At the r2SCAN level, tetragonal Cs2GeCl2I2 in I4/mmm, #139 shows a softest optical mode frequency at q = 0 (negative if unstable) of -164.8 cm-1, a relative permittivity εr (electronic contribution, averaged over directions) of 4.110 and a static refractive index n(0) averaged over directions of 2.027.
According to r2SCAN, Ge4SnSe3Te2 in R3m has a softest optical mode frequency at q = 0 (negative if unstable) of 32.98 cm-1.
At the PET-OMAD-S (machine-learned potential) level, monoclinic ordered WTiSi1.5Ge0.5 in Pm, #6 shows a softest optical mode frequency at q = 0 (negative if unstable) of 75.45 cm-1.
According to HSE06, cubic VAu7 in Fm-3m, #225 has a softest optical mode frequency at q = 0 (negative if unstable) of 50.19 cm-1.
According to r2SCAN, tetragonal MoMnFeAl in P4mm, #99 ((100) in-plane biaxial strain of +2.4%) has a softest optical mode frequency at q = 0 (negative if unstable) of 130.9 cm-1.
At the PBEsol level, NbIr in P4/mmm (-1% uniaxial strain along [100]) shows a softest optical mode frequency at q = 0 (negative if unstable) of 153.2 cm-1.
At the r2SCAN level, tetragonal BiTe3 in P4/mmm, #123 shows a softest optical mode frequency at q = 0 (negative if unstable) of 40.55 cm-1.
According to r2SCAN, K2NiF4-type Rb2MgF4 in I4/mmm has a softest optical mode frequency at q = 0 (negative if unstable) of 83.02 cm-1.
According to SevenNet-l3i5 (machine-learned potential), tetragonal Cd5OTe4 in I-4m2, #119 has a softest optical mode frequency at q = 0 (negative if unstable) of 27.46 cm-1.
According to r2SCAN, Ag2MgSiS3Se in Cm has a softest optical mode frequency at q = 0 (negative if unstable) of 44.55 cm-1.
According to PBEsol, tetragonal ordered FeSi0.5Ge0.5 in P4/mmm, #123 has a softest optical mode frequency at q = 0 (negative if unstable) of 195.3 cm-1.
At the PBEsol level, monoclinic YWN3 in Pm, #6 shows a softest optical mode frequency at q = 0 (negative if unstable) of 143.6 cm-1.
At the PET-OMat-S (machine-learned potential) level, Cd3MgS2Se2 in R3m shows a softest optical mode frequency at q = 0 (negative if unstable) of 31.31 cm-1.
According to SevenNet-l3i5+D3(BJ) (machine-learned potential), orthorhombic KH2I in Pmmn, #59 (remark: doubtful: it relaxed to a cell whose proportions differ from the given one's by over 8%) has a softest optical mode frequency at q = 0 (negative if unstable) of -103.2 cm-1.
According to GAM, GaVO4 in I-4 (at 4 GPa) has a softest optical mode frequency at q = 0 (negative if unstable) of 139.3 cm-1.
According to PBEsol, orthorhombic Co5Pt in Cmmm, #65 has a softest optical mode frequency at q = 0 (negative if unstable) of 126.7 cm-1.
According to MACE-MPA-0 (machine-learned potential), CaSeO4 in I-4 (remark: doubtful: it relaxed to a cell whose proportions differ from the given one's by over 8%) has a softest optical mode frequency at q = 0 (negative if unstable) of 57.70 cm-1.
According to PET-MAD-S 1.6 (machine-learned potential), Cd4LaY in F-43m has a softest optical mode frequency at q = 0 (negative if unstable) of 71.61 cm-1.
At the HISS level, hexagonal Zr5Ta in P-62m, #189 shows a softest optical mode frequency at q = 0 (negative if unstable) of 100.1 cm-1.
At the SevenNet-0 (machine-learned potential) level, tetragonal ordered HgSn0.5Ge0.5As2 in I-4, #82 shows a softest optical mode frequency at q = 0 (negative if unstable) of 28.17 cm-1.
At the PET-OMat-S (machine-learned potential) level, wurtzite MgSe in P63mc (-4.5% biaxial strain in the (10-10) plane, other dimensions held) shows a softest optical mode frequency at q = 0 (negative if unstable) of 47.32 cm-1.
According to HSE06, c-Zr3N4 in I-43d has a softest optical mode frequency at q = 0 (negative if unstable) of 131.9 cm-1.
At the optB88-vdW level, hcp iridium ((11-20) plane strained biaxially by +3.6%, remaining dimensions unchanged) shows a softest optical mode frequency at q = 0 (negative if unstable) of 88.68 cm-1.
At the PET-OMat-S (machine-learned potential) level, orthorhombic Hf2Zr2CN3 in Pmm2, #25 shows a softest optical mode frequency at q = 0 (negative if unstable) of 111.9 cm-1.
According to PET-OMat-S (machine-learned potential), tetragonal MgAg2SbS4 in I-42m, #121 has a softest optical mode frequency at q = 0 (negative if unstable) of 36.60 cm-1.
At the PBEsol level, orthorhombic BaCuSnSb in Cmcm, #63 shows a softest optical mode frequency at q = 0 (negative if unstable) of 23.98 cm-1.
According to MACE-MPA-0 (machine-learned potential), tetragonal LaZnSi in I-4m2, #119 has a softest optical mode frequency at q = 0 (negative if unstable) of 93.70 cm-1.
At the rev-vdW-DF2 level, monoclinic PtSSe in C2/m, #12 ((100) plane strained biaxially by +2.4%, remaining dimensions unchanged) shows a softest optical mode frequency at q = 0 (negative if unstable) of 94.11 cm-1.
According to PET-MAD-S 1.6 (machine-learned potential), cubic ZrTiMoCu in F-43m, #216 has a softest optical mode frequency at q = 0 (negative if unstable) of 164.4 cm-1.
At the LDA level, tetragonal Cs2MoOF5 in I4mm, #107 shows a softest optical mode frequency at q = 0 (negative if unstable) of 72.76 cm-1.
According to SevenNet-l3i5 (machine-learned potential), PdIn2 in Fm-3m has a softest optical mode frequency at q = 0 (negative if unstable) of 112.8 cm-1.
At the HSE06 level, Ni2B in I4/mcm (at 1.5 GPa) shows a softest optical mode frequency at q = 0 (negative if unstable) of 140.0 cm-1.